First-principles data

1. ZrRh5Al4 [P4/mmm]: DFT-r2SCAN reflectance at 450 nm 48 %, reflectance at 550 nm 50 %, reflectance at 633 nm 57 %, reflectance at 650 nm 58 %
2. Sb3Te2S [P-3m1]: DFT-HSE06 calculated band gap with SOC 0.13 eV
3. SrCu2CdF8 [I-4]: DFT-HSE06 largest unsigned sphere-projected magnetic moment among copper sites 0.82 Bohr magnetons
4. Zr3ScAg4 [I4mm]: r2SCAN+SOC E_form -0.16 eV/atom
5. Mg2ZnTeO6 [R3], at 600 K: DFT-r2SCAN frequency at which the normalised accumulated lattice thermal conductivity for 100 nm crystallites reaches 50% 77 cm⁻¹, frequency at which the normalised accumulated lattice thermal conductivity for 100 nm crystallites reaches 90% 233 cm⁻¹
6. Ti8ON3 [C2/m]: DFT-r2SCAN volume 12.3 Å^3/atom
7. YPdGe [Imm2]: DFT-r2SCAN shear modulus 52 GPa, Young's modulus 133 GPa
8. Pd13Te3 [Fd-3m]: DFT-r2SCAN centroid of the Pd-projected phonon DOS 113 cm⁻¹, centroid of the Te-projected phonon DOS 118 cm⁻¹